First-principles data

orthorhombic PdZrSi (space group Pnma, no. 62)
functional: PBEsol
volume of the unit cell (Z = 4): 193.0 Å³